Computed values

- K3Cd2PtO6 (C2/m): DFT-r2SCAN magnetic polarization J 0.067 T, P(E_F) -99 %
- Ni5GeB (P4/mmm): DFT-r2SCAN magnetic polarization J 0.082 T, P(E_F) -45 %
- FrCuUSe3 (Cmcm): r2SCAN+rVV10 magnetic polarization J 0.13 T
- FeNi15Al4 (P4/mmm): DFT-r2SCAN magnetic polarization J 0.48 T, P(E_F) -54 %
- EuLuF5 (C2/c): DFT-r2SCAN magnetic polarization J 0.88 T
- EuGa2Br8 (C2/m): r2SCAN+rVV10 magnetic polarization J 0.22 T
- Na3AgU2S6 (C2/m): DFT-r2SCAN magnetic polarization J 0.17 T, P(E_F) 100 %
- K4Cu3Br10 (I4/mmm): r2SCAN+U+rVV10 magnetic polarization J 0.010 T, P(E_F) -13 %